Compound	Symmetry	Method	Remark	Result
DyCuPb	P6<sub>3</sub>mc, no. 186	r2SCAN meta-GGA	-	conventional cell volume (Z = 2) 135.6 Å³; volume per atom 22.60 Å³
LaPd<sub>2</sub>As<sub>2</sub>	I4/mmm, no. 139	DFT-LDA	-	conventional cell volume 185.5 Å³; number of formula units Z 2
Bi<sub>2</sub>ZnFeTe<sub>5</sub>	P-1, no. 2	r²SCAN+rVV10	-	conventional cell volume 1144 Å³; number of formula units Z 4
ZrNb2V9	R-3m	r2SCAN meta-GGA	-	conventional cell volume (hexagonal axes, Z = 3) 550.8 Å³
Sb<sub>4</sub>Se<sub>3</sub>Te<sub>3</sub>	C2/m, no. 12	r²SCAN+D3(BJ)-ATM+SOC	-	conventional cell volume 610.4 Å³; number of formula units Z 2
Pb<sub>2</sub>NbSnO<sub>6</sub>	P4/mmm, no. 123	DFT (PBE)	-	conventional cell volume (Z = 1) 141.4 Å³; volume per atom 14.14 Å³
CaInBi<sub>2</sub>	P4/mmm, no. 123	r²SCAN+rVV10	-	conventional cell volume (4 atoms) 115.5 Å³; volume per atom 28.87 Å³
Cu<sub>3</sub>AgCd<sub>2</sub>Si<sub>2</sub>O<sub>4</sub>Te<sub>4</sub>	C2, no. 5	MACE-MPA-0 (machine-learned potential)	doubtful: it relaxed to a cell whose proportions differ from the given one's by over 8%	conventional cell volume (Z = 2) 822.6 Å³
HfTa<sub>3</sub>O<sub>8</sub>	Pmmm, no. 47	DFT (PBEsol)	-	conventional cell volume (12 atoms) 142.7 Å³
Mg<sub>4</sub>V<sub>2</sub>O<sub>9</sub>	P-3c1, no. 165	r²SCAN+U	-	conventional cell volume (30 atoms) 297.3 Å³
Ra<sub>2</sub>ZnAs<sub>2</sub>	Ibam, no. 72	r²SCAN+rVV10	-	conventional cell volume (Z = 4) 647.0 Å³
AuSn	P2<sub>1</sub>/m, no. 11	PET-OMat-S (machine-learned potential)	-	conventional cell volume 90.86 Å³; number of atoms in the cell 4
NaLiPt<sub>4</sub>Al<sub>8</sub>	P-3m1, no. 164	r2SCAN meta-GGA	-	conventional cell volume 465.4 Å³; number of formula units Z 2
Ta<sub>2</sub>TiVC<sub>4</sub>	P2/m, no. 10	MACE-MPA-0 (machine-learned potential)	-	conventional cell volume (Z = 1) 83.10 Å³
2H-tantalum ditelluride	-	r²SCAN+rVV10	-	conventional cell volume 165.6 Å³; number of atoms in the cell 6; volume per atom 27.60 Å³
RhCo	R-3m, no. 166	MACE-MPA-0 (machine-learned potential)	-	conventional cell volume (hexagonal axes) 77.76 Å³; number of atoms in the cell 6